Calculated properties

Formula	Case	Functional	Remark	Partial atomic volume of a single added N atom [Å^3]
G-type La2Si2O7	N interstitial defect	DFT (r2SCAN)	with one O atom pushed out of its site	1.0